Computed values

* BaBiSbO6 (P-31c): r2SCAN percent change in lattice parameter a per 1% change in volume 0.16, percent c-axis strain at 1% volumetric strain 0.67
* Mn3Ni2 (P4/mmm): r2SCAN percent change in lattice parameter a per 1% change in volume 0.30, percent c-axis strain at 1% volumetric strain 0.39
* orthorhombic C2TiV2 (Immm): r2SCAN percent change in lattice parameter a per 1% change in volume 0.30, axial strain εb (%) at a volume strain of 1% 0.25, percent c-axis strain at 1% volumetric strain 0.44
* triclinic F6MnNb (P-1): r2SCAN+U percent change in lattice parameter a per 1% change in volume 0.63, axial strain εb (%) at a volume strain of 1% 0.54, percent c-axis strain at 1% volumetric strain 0.06
* trigonal Ge4Ir (P3121): r2SCAN percent change in lattice parameter a per 1% change in volume 0.35, percent c-axis strain at 1% volumetric strain 0.30
* orthorhombic trimanganese carbide (Mn3C) (Pnma): r2SCAN percent change in lattice parameter a per 1% change in volume 0.29, axial strain εb (%) at a volume strain of 1% 0.41, percent c-axis strain at 1% volumetric strain 0.30
* monoclinic cobalt trifluoride (CoF3) (C2/c): r2SCAN+U percent change in lattice parameter a per 1% change in volume 0.59, axial strain εb (%) at a volume strain of 1% 0.47, percent c-axis strain at 1% volumetric strain 0.15
* tetragonal BaGd2O5Pd (P4/mbm): r2SCAN percent change in lattice parameter a per 1% change in volume 0.36, percent c-axis strain at 1% volumetric strain 0.28